DFT results

According to HSE06 hybrid DFT, double perovskite La2MgSnO6 has a total magnetic moment of 0.00 μB/formula unit.
At the AM05 level, NaFeO6Cl in P312 (remark: another spin order may be lower) shows a total magnetic moment per formula unit of 2.00 μB.
According to B3LYP, cubic pyrochlore Cd2Re2O7 (remark: in its own antiferromagnetic order) has a magnetic moment of 0.00 μB per formula unit.
According to r2SCAN+rVV10, Cd3MnTe4 (cadmium manganese telluride) in Pnma has a magnetic moment of 0.00 μB/formula unit.
According to N12, BaPrAlO4 (barium praseodymium aluminum oxide) in Cmcm (remark: another spin order may be lower) has a magnetic moment of 2.00 μB per formula unit.
According to HSE06 hybrid DFT, AgCd2AlS4 in Pmn21 has a total magnetic moment per formula unit of 0.00 μB.
According to optB88-vdW, the Hf-Co-Au compound Hf3Co8Au in R3m (remark: another spin order may be lower) has a net moment of 5.87 μB/formula unit.
At the r2SCAN meta-GGA level, NiPO4 in P3121 shows a total spin moment per formula unit of 3.0 μB.
At the AM05 level, CsRbRuCl4Br2 in I-4m2 (remark: another spin order may be lower) shows a total spin moment of 2.00 μB/formula unit.
According to r2SCAN meta-GGA, LaDyNi3P3O in P4/nmm (remark: 4f moments left out) has a magnetic moment of 0.00 μB/formula unit.
According to r2SCAN meta-GGA, Sr6Rh5O15 in R32 has a total spin moment per formula unit of 0.00 μB.
At the DFT-LDA level, K2MnF4 (dipotassium manganese tetrafluoride) in I4/mmm shows a total magnetic moment of 0.00 μB/formula unit.
At the r2SCAN+rVV10 level, ScTi5N6 (scandium titanium nitride) in C2/m shows a magnetic moment of 0.00 μB per formula unit.
At the r2SCAN meta-GGA level, the Rb-Au-In compound RbAu2In3 in P-3m1 shows a magnetic moment of 0.00 μB/formula unit.
According to DFT (PBE), DyPt2B in P6222 (remark: 4f moments left out) has a total magnetization per formula unit of 0.00 μB.
At the r2SCAN meta-GGA level, Ba2LuRuO6 in Fm-3m shows a magnetic moment of 0.00 μB/formula unit.
According to r2SCAN meta-GGA, Y3Sb5O12 in I-43m has a total spin moment of 0.00 μB/formula unit.
According to r2SCAN meta-GGA, high-pressure hexagonal dilithium carbonate has a magnetic moment per formula unit of 0.00 μB.
At the HSE06 hybrid DFT level, NaBaYSe3 (sodium barium yttrium selenide) in Cmcm shows a net magnetic moment of 0.00 μB per formula unit.
At the HSE06 hybrid DFT level, brownmillerite barium indium oxide shows a total magnetic moment of 0.00 μB/formula unit.
According to HSE06+D3, Sb8Te3S9 in P-1 has a total magnetization of 0.00 μB per formula unit.
At the HSE06 hybrid DFT level, Rb2HgRuF6 in Fm-3m (remark: another spin order may be lower) shows a magnetic moment of 2.0 μB/formula unit.
At the r2SCAN+rVV10 level, SrH2 in Fm-3m shows a net magnetic moment of 0.00 μB/formula unit.
At the r2SCAN meta-GGA level, Cd2B2O5 (cadmium pyroborate) in P-1 shows a net magnetic moment of 0.00 μB per formula unit.
At the r2SCAN meta-GGA level, CrFe5Ir2N2 (chromium iron iridium nitride) in I4/mmm (remark: doubtful: two programs disagree under PBEsol; another spin order may be lower) shows a total magnetic moment of 12.72 μB/formula unit.
At the r2SCAN meta-GGA level, the Cr-Ni-Ru compound CrNi4Ru in C2/m shows a net magnetic moment of 0.00 μB per formula unit.
At the r2SCAN+rVV10 level, NaCuInBr6 (sodium copper indium bromide) in C2 shows a total magnetic moment per formula unit of 0.00 μB.
According to r2SCAN+rVV10, Li2CuAlP2 (lithium copper aluminum phosphide) in I-42d has a net magnetic moment of 0.00 μB per formula unit.
At the r2SCAN meta-GGA level, Co2SnGe in P21/c shows a net magnetic moment of 0.00 μB per formula unit.
At the DFT (PBEsol) level, FeCoPt2 in Cmmm shows a total spin moment per formula unit of 5.79 μB.
According to PBEsol+U, NdCuSi (neodymium copper silicide) in P63/mmc (remark: other calculations of this phase find no net moment) has a total magnetic moment of 3.13 μB/formula unit.
According to DFT-LDA, YTiNbO6 (yttrium titanium niobium oxide) in P21/c has a magnetic moment per formula unit of 0.00 μB.